First-principles data

When BaWAs3 (space group C2/m) is calculated with DFT-r2SCAN, the average distance from the As site to its first coordination shell is 2.473 angstrom.